Simulation summary

Boltzmann equation in r²SCAN gives LiNb(BO₃)₂ [R-3, rhombohedral] (temperature: 300, grain: 20) a mean width of the phonons, as a share of their frequency, at 300 K by the Boltzmann equation in r2SCAN of 14.9 %. Boltzmann equation in r²SCAN gives Cs₂CaSiO₄ [Pmn2₁, orthorhombic] (temperature: 300) a mean width of the phonons, as a share of their frequency, at 300 K by the Boltzmann equation in r2SCAN of 8.1 %.